DFT results

tetragonal ZnGaAlO$_{4}$ in I$\bar{4}$ / HISS / unit cell volume: 172.4 Å³ / number of atoms in the cell: 14 / volume per atom: 12.32 Å³
rhombohedral CaSn$_{2}$Ge(SO$_{4}$)$_{6}$ in R3 / r²SCANh / unit cell volume (hexagonal axes, 102 atoms): 1537 Å³ / volume per atom: 15.07 Å³
RbTl2IF2 in P21/m / r²SCAN+rVV10 / unit cell volume: 339.5 Å³ / number of atoms in the cell: 12
tetragonal ZrGeO$_{4}$ in I4$_{1}$/a / r2SCAN meta-GGA / unit cell volume (24 atoms): 252.2 Å³ / volume per atom: 10.51 Å³
orthorhombic LiHoF$_{4}$ in Pmma / r²SCAN+rVV10 / unit cell volume: 138.4 Å³ / number of atoms in the cell: 12
monoclinic NaLi$_{4}$TaO$_{5}$ in C2/m / r2SCAN meta-GGA / unit cell volume: 227.9 Å³ / number of atoms in the cell: 22
orthorhombic MgCdZr$_{2}$Zn$_{2}$ in Imma / HSEsol / unit cell volume: 456.3 Å³ / number of formula units Z: 4
cubic Y$_{2}$PtAu in Fm$\bar{3}$m / r2SCAN meta-GGA / unit cell volume (16 atoms): 352.7 Å³
AuSn2In2 in C222 / DFT (PBEsol) / unit cell volume (20 atoms): 488.4 Å³
orthorhombic Tl$_{3}$AsTeS$_{2}$ in P2$_{1}$2$_{1}$2$_{1}$ / HSE06+D3 / unit cell volume: 775.6 Å³ / number of atoms in the cell: 28
tetragonal La$_{5}$Pd$_{2}$Ga in I4/mcm / r2SCAN meta-GGA / unit cell volume: 911.0 Å³ / number of formula units Z: 4
Cu2MoO3 in Cm / r2SCAN meta-GGA / unit cell volume (144 atoms): 1632 Å³ / volume per atom: 11.33 Å³
tetragonal Pt$_{2}$PdCu$_{3}$ in P4/mmm / EAM (force field) / unit cell volume (6 atoms): 77.75 Å³ / volume per atom: 12.96 Å³
orthorhombic TaMoRhPt in Pmmm / WC / unit cell volume (4 atoms): 60.64 Å³
α-BaZn$_{2}$As$_{2}$ / r2SCAN meta-GGA / unit cell volume (Z = 4): 463.2 Å³ / volume per atom: 23.16 Å³
monoclinic Li$_{4}$H$_{3}$O$_{3}$Cl in P2$_{1}$/m / DFT (PBEsol) / unit cell volume: 239.4 Å³ / number of atoms in the cell: 22
tetragonal BeCd$_{3}$S$_{4}$ in I$\bar{4}$2m / HSE06 hybrid DFT / unit cell volume: 353.6 Å³ / number of formula units Z: 2
rhombohedral YNiZn$_{4}$ in R3m / r2SCAN meta-GGA / unit cell volume (hexagonal axes, Z = 3): 280.8 Å³
B19 TiAu in Pmma / SevenNet-l3i5 (machine-learned potential) / unit cell volume (4 atoms): 68.51 Å³
orthorhombic MgZnSe$_{2}$ in Pmn2$_{1}$ / DFT (PBEsol) / unit cell volume: 194.0 Å³ / number of formula units Z: 2
cubic In$_{3}$(PO$_{4}$)$_{2}$ in I$\bar{4}$3d / r2SCAN meta-GGA / unit cell volume (Z = 8): 1393 Å³ / volume per atom: 13.39 Å³
antifluorite K$_{2}$S / DFT (PBEsol) / unit cell volume: 396.0 Å³ / number of atoms in the cell: 12
ZrWN in P3m1 / WC / unit cell volume (Z = 1): 41.48 Å³
orthorhombic Cu$_{2}$SiS$_{3}$ in Cmc2$_{1}$ / HSE06 hybrid DFT / unit cell volume (24 atoms): 428.6 Å³
CsKPtCl3Br3 in R3m / PET-OMAD-S (machine-learned potential) / unit cell volume (hexagonal axes): 806.0 Å³ / number of atoms in the cell: 27
orthorhombic TiWO$_{5}$ in Pmma / DFT (PBE) / unit cell volume (14 atoms): 169.3 Å³
cubic InB$_{3}$Sb$_{4}$ in P$\bar{4}$3m / DFT (PBEsol) / unit cell volume: 172.8 Å³ / number of formula units Z: 1
TlI7 in Pba2 / r²SCAN+rVV10 / unit cell volume: 660.5 Å³ / number of formula units Z: 2
trigonal Rb$_{2}$Hf$_{6}$Ti$_{9}$C$_{12}$O$_{6}$ in P$\bar{3}$1m / r2SCAN meta-GGA / unit cell volume: 433.7 Å³ / number of formula units Z: 1
monoclinic Li$_{2}$CaThSe$_{4}$ in Pm / rev-vdW-DF2 / unit cell volume (Z = 1): 212.2 Å³ / volume per atom: 26.52 Å³
orthorhombic Ba$_{2}$YInSe$_{5}$ in Cmc2$_{1}$ / PET-MAD-S 1.6 (machine-learned potential) / unit cell volume (36 atoms): 1094 Å³
rhombohedral Zn$_{5}$CdS$_{2}$Se$_{4}$ in R3 / DFT (PBEsol) / unit cell volume (hexagonal axes): 799.1 Å³ / number of atoms in the cell: 36